Calculated properties

AgAlP2Se5S (space group P1)
functional: r²SCAN+D3(BJ)
minimum optical phonon frequency ω_min at the Γ point (imaginary modes negative): 39.54 cm⁻¹

YNiIn (space group P-62m)
functional: r2SCAN
minimum optical phonon frequency ω_min at the Γ point (imaginary modes negative): 86.65 cm⁻¹

SiSe2 (space group C2221)
functional: r2SCAN
minimum optical phonon frequency ω_min at the Γ point (imaginary modes negative): -30.47 cm⁻¹
direction-averaged optical dielectric constant: 5.875
directionally averaged long-wavelength refractive index: 2.424

InGa3P3Sb (space group R3m), on the lattice of InAl3P3Sb
functional: PBEsol
minimum optical phonon frequency ω_min at the Γ point (imaginary modes negative): 42.41 cm⁻¹

tetragonal AgCuIn2Te4 (space group #82), at 4 GPa
functional: HSE06
minimum optical phonon frequency ω_min at the Γ point (imaginary modes negative): 32.40 cm⁻¹

orthorhombic Ce2Ru2Zn (space group #71)
functional: r2SCAN
minimum optical phonon frequency ω_min at the Γ point (imaginary modes negative): 38.62 cm⁻¹

rhombohedral CaMgSe2 (space group #166)
functional: PBEsol
minimum optical phonon frequency ω_min at the Γ point (imaginary modes negative): 116.5 cm⁻¹
direction-averaged optical dielectric constant: 6.241
average linear CTE at room temperature: 15.40 ppm/K
linear thermal expansion coefficient perpendicular to the c axis at room temperature: 15.70 ppm/K
linear expansion coefficient α∥c at room temperature: 14.82 ppm/K
Grüneisen parameter at room temperature: 1.554

tetragonal Nb2Pt (space group #140), at 3 GPa
functional: PBEsol
minimum optical phonon frequency ω_min at the Γ point (imaginary modes negative): 88.66 cm⁻¹

monoclinic Sr4CdSnP2As2 (space group #6)
functional: MACE-MPA-0 (machine-learned potential)
minimum optical phonon frequency ω_min at the Γ point (imaginary modes negative): 33.85 cm⁻¹

MoVC (space group P21/m)
functional: PBEsol
minimum optical phonon frequency ω_min at the Γ point (imaginary modes negative): 194.8 cm⁻¹
λ: 0.301
electronic mean free path at room temperature: 8.161 nm

tetragonal ordered Hf1.5Zr0.5Sn (space group #115), -1.5% biaxial strain in the (001) plane
functional: PET-OMat-S (machine-learned potential)
minimum optical phonon frequency ω_min at the Γ point (imaginary modes negative): 63.62 cm⁻¹

trigonal Cd2HgZn3Te6 (space group #156)
functional: PBEsol
minimum optical phonon frequency ω_min at the Γ point (imaginary modes negative): 18.39 cm⁻¹

orthorhombic KBa2SbO5 (space group #71)
functional: r2SCAN
minimum optical phonon frequency ω_min at the Γ point (imaginary modes negative): 48.21 cm⁻¹
direction-averaged optical dielectric constant: 3.545
directionally averaged long-wavelength refractive index: 1.883

Ta2W3Ge (space group R-3m)
functional: PBEsol
minimum optical phonon frequency ω_min at the Γ point (imaginary modes negative): 102.6 cm⁻¹
phonon-limited basal-plane resistivity at room temperature: 22.61 micro-ohm cm
ρc (phonon-limited, 300 K): 19.92 micro-ohm cm
λ: 0.181
electronic mean free path at room temperature: 12.93 nm

cubic BaZrO3, +4.5% shear strain between [110] and [001]
functional: r2SCAN
minimum optical phonon frequency ω_min at the Γ point (imaginary modes negative): 85.38 cm⁻¹
direction-averaged optical dielectric constant: 4.492
directionally averaged long-wavelength refractive index: 2.119
experiment: unstrained BaZrO3 (Pm-3m): electronic permittivity 4

β-Al2TiO5 (space group #63), +1% uniaxial strain along [001]
functional: PBEsol
minimum optical phonon frequency ω_min at the Γ point (imaginary modes negative): 159.8 cm⁻¹
direction-averaged optical dielectric constant: 4.160
directionally averaged long-wavelength refractive index: 2.040
experiment: unstrained Al2TiO5 (orthorhombic, Cmcm): refractive index 2.04 (at 589 nm, greatest principal value)

tetragonal NaCuHgSnSe4 (space group #82), +1.2% biaxial strain in the (110) plane
functional: SevenNet-0 (machine-learned potential)
minimum optical phonon frequency ω_min at the Γ point (imaginary modes negative): 27.31 cm⁻¹

orthorhombic K2Li2ZrTe4 (space group #21)
functional: r²SCAN+D3(BJ)-ATM
minimum optical phonon frequency ω_min at the Γ point (imaginary modes negative): 35.51 cm⁻¹
direction-averaged optical dielectric constant: 4.742
directionally averaged long-wavelength refractive index: 2.178

tetragonal GeBr4 (space group #121)
functional: rev-vdW-DF2
minimum optical phonon frequency ω_min at the Γ point (imaginary modes negative): 38.36 cm⁻¹

rhombohedral ordered Mg0.5Cd0.5S (space group #160), at 3 GPa
functional: PBEsol
minimum optical phonon frequency ω_min at the Γ point (imaginary modes negative): 49.71 cm⁻¹
lattice thermal conductivity (κxx + κyy + κzz)/3 at room temperature: 8.406 W/(m·K)
lattice thermal conductivity perpendicular to the c axis at room temperature: 9.332 W/(m·K)
lattice thermal conductivity parallel to c (300 K): 6.554 W/(m·K)
average lattice thermal conductivity of the isotopically pure crystal at room temperature: 8.607 W/(m·K)

orthorhombic Mo2IrCuAl2 (space group #22)
functional: PET-OMAD-S (machine-learned potential)
minimum optical phonon frequency ω_min at the Γ point (imaginary modes negative): 100.5 cm⁻¹

Sc3FeO (space group Pm-3m), -1% biaxial strain in the (111) plane
functional: PET-OMat-S (machine-learned potential)
minimum optical phonon frequency ω_min at the Γ point (imaginary modes negative): 138.7 cm⁻¹

orthorhombic Nb2Pd (space group #69), -0.5% biaxial strain in the (100) plane
functional: PBEsol
minimum optical phonon frequency ω_min at the Γ point (imaginary modes negative): 92.42 cm⁻¹

trigonal La2Au6Al (space group #164)
functional: PBEsol
minimum optical phonon frequency ω_min at the Γ point (imaginary modes negative): 43.73 cm⁻¹

rhombohedral RaAl2H6 (space group #160)
functional: r2SCAN
minimum optical phonon frequency ω_min at the Γ point (imaginary modes negative): -383.4 cm⁻¹
direction-averaged optical dielectric constant: 3.543
directionally averaged long-wavelength refractive index: 1.882
signed birefringence (nε − nω): -0.058

orthorhombic V2BC (space group #38)
functional: r2SCAN
minimum optical phonon frequency ω_min at the Γ point (imaginary modes negative): 263.7 cm⁻¹

trigonal GaAl3As3Sb (space group #156)
functional: PET-MAD-S 1.6 (machine-learned potential)
minimum optical phonon frequency ω_min at the Γ point (imaginary modes negative): 47.81 cm⁻¹

tetragonal NbWRu6Si4 (space group #139), -0.5% uniaxial strain along [001]
functional: PBEsol
minimum optical phonon frequency ω_min at the Γ point (imaginary modes negative): 68.83 cm⁻¹

triclinic LiGaGeSeS3 (space group #1)
functional: PBEsol
minimum optical phonon frequency ω_min at the Γ point (imaginary modes negative): 80.01 cm⁻¹
direction-averaged optical dielectric constant: 5.778
directionally averaged long-wavelength refractive index: 2.404

tetragonal Cs2PtF4Cl2 (space group #139), +1% uniaxial strain along [001]
functional: r2SCAN
minimum optical phonon frequency ω_min at the Γ point (imaginary modes negative): 33.71 cm⁻¹
direction-averaged optical dielectric constant: 2.666
directionally averaged long-wavelength refractive index: 1.633
signed birefringence (nε − nω): 0.150

LiLaS2 (space group R3m)
functional: PET-MAD-S 1.6 (machine-learned potential)
minimum optical phonon frequency ω_min at the Γ point (imaginary modes negative): 92.44 cm⁻¹

rhombohedral SnZnSe2 (space group #160), at 4 GPa
functional: PET-OMat-S+D3(BJ) (machine-learned potential)
minimum optical phonon frequency ω_min at the Γ point (imaginary modes negative): 37.47 cm⁻¹